DFT results

Task: estimate the DFT (r2SCAN) result for PtIr2 (I4/mmm, No. 139).
Answer: reflectivity at 450 nm 74 %, reflectivity at 550 nm 74 %, reflectivity at 633 nm 77 % and reflectivity at 650 nm 78 %

Task: estimate the DFT (r2SCAN) result for Y6P5Te (C2/m, No. 12).
Answer: formation enthalpy -1.85 eV/atom

Task: estimate the DFT (r2SCAN) result for ScP5O14 (Pnma).
Answer: Debye sound velocity 3.65 km s⁻¹, longitudinal sound velocity along the fastest direction 7.72 km s⁻¹, min. single-crystal sound speed (all directions) 2.64 km s⁻¹, polycrystalline acoustic impedance 17.9 MRayl and κ_min (Cahill, 300 K) 1.16 W/m-K

Q: What does DFT (r2SCAN) give for La3Th2UN6 (C2/m)?
A: The N(E_F) including spin-orbit coupling is 0.35 per eV per atom.